Simulation summary

- SrAuSn [Pnma]: r²SCAN elastic constant (C11) 69.3 GPa, elastic constant (C12) 29.4 GPa, elastic constant (C13) 33.0 GPa, elastic constant (C22) 123 GPa, elastic constant (C23) 50.7 GPa, elastic constant (C33) 106 GPa
- tetragonal Zn3Hf2Mg [P4/mmm]: r²SCAN elastic constant (C11) 123 GPa, elastic constant (C12) 82.1 GPa, elastic constant (C13) 77.1 GPa, elastic constant (C33) 110 GPa, elastic constant (C44) 75.7 GPa, elastic constant (C66) 60.9 GPa
- monoclinic Ag5Pd2Ca4 [P2/m]: r²SCAN elastic constant (C46) 1.9 GPa
- monoclinic Au4MgBa8 [C2/m]: r²SCAN elastic constant (C11) 20.6 GPa, elastic constant (C12) 13.3 GPa, elastic constant (C13) 12.5 GPa, elastic constant (C22) 26.7 GPa, elastic constant (C23) 14.9 GPa, elastic constant (C33) 27.4 GPa
- Cu2MgSiSe4 [I-42m]: r²SCAN elastic constant (C11) 91.3 GPa, elastic constant (C12) 58.6 GPa, elastic constant (C13) 54.3 GPa, elastic constant (C33) 83.3 GPa, elastic constant (C44) 36.1 GPa, elastic constant (C66) 36.0 GPa
- Mg2GaNbN4 [Pmn21]: r²SCAN elastic constant (C44) 73.1 GPa, elastic constant (C55) 74.1 GPa, elastic constant (C66) 58.6 GPa
- monoclinic SnSi2S6 [C2/c]: r²SCAN elastic constant (C44) 19.1 GPa, elastic constant (C55) 19.5 GPa, elastic constant (C66) 33.7 GPa, elastic constant (C15) 9.1 GPa, elastic constant (C25) 3.1 GPa, elastic constant (C35) -2.9 GPa
- orthorhombic potassium selenate [Pnma]: r²SCAN (remark: elastically unstable) elastic constant (C44) -2.4 GPa, elastic constant (C55) 17.4 GPa, elastic constant (C66) 15.2 GPa
- NiRhF4 [P-1]: r2SCAN+U elastic constant (C24) -4.4 GPa, elastic constant (C25) -13.0 GPa, elastic constant (C26) 14.1 GPa, elastic constant (C34) 8.9 GPa, elastic constant (C35) -5.0 GPa, elastic constant (C36) -2.2 GPa
- triclinic Fe13Ge2 [P-1]: r²SCAN elastic constant (C45) -2.7 GPa, elastic constant (C46) 8.5 GPa, elastic constant (C56) 4.2 GPa
- trigonal MoTaC [P3m1]: r²SCAN elastic constant (C11) 512 GPa, elastic constant (C12) 132 GPa, elastic constant (C13) 168 GPa, elastic constant (C33) 512 GPa, elastic constant (C44) 136 GPa, elastic constant (C14) 30.8 GPa
- Hf4CuGe [I422]: r²SCAN elastic constant (C11) 181 GPa, elastic constant (C12) 118 GPa, elastic constant (C13) 108 GPa, elastic constant (C33) 167 GPa, elastic constant (C44) 71.4 GPa, elastic constant (C66) 41.6 GPa
- Ag3TeSe2 [P21/m]: r2SCAN+rVV10 elastic constant (C46) 0.5 GPa
- monoclinic C2H6N4O [P2_1/c]: r2SCAN+rVV10 elastic constant (C11) 17.3 GPa, elastic constant (C12) 11.3 GPa, elastic constant (C13) 18.0 GPa, elastic constant (C22) 42.9 GPa, elastic constant (C23) 24.8 GPa, elastic constant (C33) 45.6 GPa
- triclinic Mo6NaCl13 [P-1]: r2SCAN+U+rVV10 elastic constant (C44) 13.1 GPa, elastic constant (C55) 11.3 GPa, elastic constant (C66) 10.7 GPa, elastic constant (C14) -1.7 GPa, elastic constant (C15) 0.0 GPa, elastic constant (C16) -0.6 GPa
- IrSbSe4 [C2/m]: r2SCAN+rVV10 elastic constant (C46) -16.7 GPa
- orthorhombic Ga2Ca3P4 [Pnnm]: r²SCAN elastic constant (C11) 63.6 GPa, elastic constant (C12) 37.9 GPa, elastic constant (C13) 33.3 GPa, elastic constant (C22) 125 GPa, elastic constant (C23) 40.1 GPa, elastic constant (C33) 136 GPa
- fluoborite (Mg3BO3F3): r²SCAN elastic constant (C11) 243 GPa, elastic constant (C12) 71.8 GPa, elastic constant (C13) 58.9 GPa, elastic constant (C33) 196 GPa, elastic constant (C44) 49.1 GPa
- orthorhombic PtNbZr2 [Ama2]: r²SCAN elastic constant (C11) 283 GPa, elastic constant (C12) 93.4 GPa, elastic constant (C13) 95.5 GPa, elastic constant (C22) 250 GPa, elastic constant (C23) 155 GPa, elastic constant (C33) 249 GPa
- AgOF2 [C2]: r2SCAN+rVV10 elastic constant (C46) 0.9 GPa
- tetragonal InLa5Se4 [I4/m]: r2SCAN+rVV10 elastic constant (C16) 24.9 GPa
- Zr6PtP2 [P-62m]: r²SCAN elastic constant (C11) 232 GPa, elastic constant (C12) 98.4 GPa, elastic constant (C13) 95.3 GPa, elastic constant (C33) 213 GPa, elastic constant (C44) 84.2 GPa
- monoclinic silver(II) nitrate [C2/c]: r2SCAN+rVV10 elastic constant (C46) 6.2 GPa
- RbGa3S5 [P21/c]: r2SCAN+rVV10 elastic constant (C44) 19.1 GPa, elastic constant (C55) 9.0 GPa, elastic constant (C66) 11.3 GPa, elastic constant (C15) 3.1 GPa, elastic constant (C25) -1.0 GPa, elastic constant (C35) 9.9 GPa